First-principles data

Formula	Space group	Case	Theory	Remark	Result
Ag1 Ni1 S3 Sb1	P212121	vacant antimony site (VSb)	r2SCAN with HSE06 band edges	-	300 K emission peak width (FWHM) for capture of a VBM hole by the -2 charge state 0.36 eV
C3 In2 N6	R-3c	native nitrogen interstitial (N_i)	r2SCAN with HSE06 band edges	further charges may be stable	300 K emission peak width (FWHM) for capture of a VBM hole by the -1 charge state 0.72 eV